Calculated properties

TiCoB4 in #65
functional: DFT-PBE
cell volume: 195.1 Å³
number of formula units Z: 4
volume per atom: 8.130 Å³

magnesium orthosilicate in #55
functional: SevenNet-l3i5 (machine-learned potential)
volume of the conventional unit cell (Z = 2): 127.1 Å³